{"formula": "CaMnReO8", "sg": "Cm", "xc": "r2SCAN+D3(BJ)", "alloy formation enthalpy from the P-3m1 parent compounds CaMn2O8 and CaRe2O8 [meV per atom]": -2.227}